First-principles data

## trigonal Cd₂Mg₂SeTe₃ [P3m1, no. 156]
MACE-MPA-0 (machine-learned potential) results
unit-cell volume: 272.0 Å³
number of atoms in the cell: 8

## monoclinic Ca₂GaAl₂ [C2/m, no. 12]
r2SCAN results
cell volume V: 482.4 Å³
number of formula units Z: 4